Simulation summary

DFT (r2SCAN) run on Ba2ZnRuO6 [Fm-3m] finished: states at the Fermi level per eV per atom of its element (Ba 5d) = 0.10, states at the Fermi level per eV per atom of its element (Zn 3d) = 0.022, states at the Fermi level per eV per atom of its element (Ru 4d) = 2.35, states at the Fermi level per eV per atom of its element (O 2p) = 0.61
DFT (r2SCAN) run on BaRh4Si4 [I4/m] finished: states at the Fermi level per eV per atom of its element (Ba 5d) = 0.34, states at the Fermi level per eV per atom of its element (Rh 4d) = 0.43, states at the Fermi level per eV per atom of its element (Si 3p) = 0.21
DFT (r2SCAN) run on Zr3Zn [Pm-3n] finished: states at the Fermi level per eV per atom of its element (Zr 4d) = 1.10, states at the Fermi level per eV per atom of its element (Zn 3d) = 0.018
DFT (r2SCAN) run on Ca2Ir4GaGe3 [P-4m2] finished: states at the Fermi level per eV per atom of its element (Ca 3d) = 0.26, states at the Fermi level per eV per atom of its element (Ir 5d) = 0.38, states at the Fermi level per eV per atom of its element (Ga 4s) = 0.067, states at the Fermi level per eV per atom of its element (Ga 4p) = 0.33, states at the Fermi level per eV per atom of its element (Ge 4s) = 0.060, states at the Fermi level per eV per atom of its element (Ge 4p) = 0.28
r2SCAN+rVV10 run on La8Ir3AsTe4 [R-3m] finished: states at the Fermi level per eV per atom of its element (Te 5p) = 0.11
DFT (r2SCAN) run on Pd8Zn [I4/mmm] finished: states at the Fermi level per eV per atom of its element (Pd 4d) = 1.47, states at the Fermi level per eV per atom of its element (Zn 3d) = 0.006
DFT (r2SCAN) run on MgVRh [P4/nmm] finished: states at the Fermi level per eV per atom of its element (V 3d) = 0.78, states at the Fermi level per eV per atom of its element (Rh 4d) = 0.33
DFT (r2SCAN) run on Zr2Ir3Ga9 [Cmcm] finished: states at the Fermi level per eV per atom of its element (Zr 4d) = 0.56, states at the Fermi level per eV per atom of its element (Ir 5d) = 0.11, states at the Fermi level per eV per atom of its element (Ga 4s) = 0.007, states at the Fermi level per eV per atom of its element (Ga 4p) = 0.045